Calculated properties

According to r²SCAN, tetragonal CuAu6In (space group P4/mmm) has a unit cell volume (Z = 1) of 138.2 Å³ and a volume per atom of 17.27 Å³.

At the r²SCAN level, tetragonal RbKMgH4 (space group I4mm) shows a cell volume (Z = 2) of 231.6 Å³.

At the SevenNet-0 (machine-learned potential) level, Co2CuAg3Al4 (space group Amm2) shows a cell volume (20 atoms) of 300.9 Å³ and a volume per atom of 15.05 Å³.

According to GGA-PBEsol, cubic CaLaAgGa (space group F-43m) has a conventional cell volume of 401.3 Å³ and a number of atoms in the cell of 16.

At the PET-OMat-S (machine-learned potential) level, dhcp Cu shows a conventional cell volume (4 atoms) of 47.18 Å³ and a volume per atom of 11.79 Å³.

At the GGA-PBEsol level, tetragonal HfZrAu8 (space group P4/m) shows a unit cell volume of 174.6 Å³ and a number of formula units Z of 1.

At the SevenNet-l3i5+D3(BJ) (machine-learned potential) level, hexagonal YAgO2 (space group P6_3/mmc) shows a unit cell volume of 133.5 Å³, a number of formula units Z of 2 and a volume per atom of 16.69 Å³.

At the MS2 level, Tl3VS4 (space group I-43m) shows a unit cell volume (Z = 2) of 428.5 Å³.

At the HSE level, trigonal FrKAg2Te2 (space group P-3m1) shows a volume of the conventional unit cell of 215.6 Å³ and a number of atoms in the cell of 6.

At the r²SCAN+D4 level, trigonal LiNb2Te4 (space group P-3m1) shows a unit cell volume of 172.7 Å³ and a number of formula units Z of 1.

According to r²SCAN+rVV10, AgBiGe2Se6 (space group C2/c) has a cell volume (40 atoms) of 1063 Å³ and a volume per atom of 26.57 Å³.

At the CHGNet 0.3.0 (machine-learned potential) level, orthorhombic Ti2Pd3 (space group Cmcm) shows a cell volume V (20 atoms) of 309.7 Å³ and a volume per atom of 15.49 Å³.

At the MACE-MPA-0 (machine-learned potential) level, AuAgPb2 (space group Fm-3m) shows a volume of the conventional unit cell of 393.6 Å³ and a number of formula units Z of 4.

At the r²SCAN+rVV10 level, CsTlTe2 (space group I-4m2) shows a unit cell volume (8 atoms) of 325.5 Å³.

According to GGA-PBE, RbNaH2O2 (space group Pm) has a unit cell volume of 103.2 Å³ and a number of atoms in the cell of 6.

According to r²SCAN, cubic Li3Sb (space group Fm-3m) has a cell volume V (16 atoms) of 281.4 Å³.